First-principles data

According to r2SCAN+rVV10, PbB2Br8 in C2/c has a cell volume (Z = 4) of 1282 Å³. At the DFT (LDA) level, orthorhombic Ru2CuAl in Pmmm, orthorhombic shows a conventional cell volume of 50.18 Å³ and a number of atoms in the cell of 4. According to r2SCAN+rVV10, In2TiCl6 in Fm-3m has a conventional cell volume (36 atoms) of 908.3 Å³. According to DFT-r2SCAN, rhombohedral Hf2NbMoC4 in R3m, rhombohedral has a unit cell volume (hexagonal axes, Z = 3) of 277.9 Å³. According to rigid-ion Morse (force field), orthorhombic Ba2ZrTiO6 in Amm2, orthorhombic (remark: doubtful) has a unit-cell volume (20 atoms) of 277.1 Å³. At the PET-OMat-S (machine-learned potential) level, trigonal CdAl2 in P-3m1, trigonal shows a conventional cell volume (Z = 1) of 56.23 Å³. At the DFT-PBEsol level, trigonal HfMo3C2N2 in P3m1, trigonal shows a conventional cell volume (Z = 1) of 84.16 Å³ and a volume per atom of 10.52 Å³. At the DFT-PBEsol level, rock-salt BaO in Fm-3m shows a cell volume of 167.4 Å³ and a number of formula units Z of 4. At the DFT-r2SCAN level, hexagonal Sm2IrB3 in P6/mmm, hexagonal shows a cell volume (12 atoms) of 179.6 Å³ and a volume per atom of 14.97 Å³. According to DFT-r2SCAN, hexagonal Y3Mg3BeSi2 in P-62m, hexagonal has a unit cell volume (9 atoms) of 189.8 Å³. At the DFT-PBEsol level, tetragonal MoFeIr2 in P4/mmm, tetragonal shows a cell volume V (4 atoms) of 53.25 Å³. According to DFT-r2SCAN, orthorhombic URe2B2C in Immm, orthorhombic has a unit cell volume (Z = 2) of 150.7 Å³ and a volume per atom of 12.56 Å³.